Calculated properties

Q: What does PBEsol give for ordered Sc0.5Al0.5N (P-4m2)?
A: The conduction-band effective mass is 0.62 m0.